[r²SCAN with spin–orbit coupling] MgSnAsP in Cc, no. 9: intrinsic electron or hole concentration at 900 K = 6.5e+15 cm^-3
[r²SCAN with spin–orbit coupling] CuInZrSeS₂ in Cmcm, no. 63 (remark: The undoped crystal's own electrons and holes change the coefficient by 10 μV/K or more up to 10¹⁸ per cm³ at 600 K and up to 10¹⁹ at 900 K, and the second set's often at heavier doping and lower temperature too. Those values hang on the gap, and on giving electrons and holes the same relaxation time. r2SCAN usually makes a gap too narrow): intrinsic electron or hole concentration at room temperature = 2e+14 cm^-3, intrinsic electron or hole concentration at 600 K = 3.5e+17 cm^-3, intrinsic electron or hole concentration at 900 K = 5.5e+18 cm^-3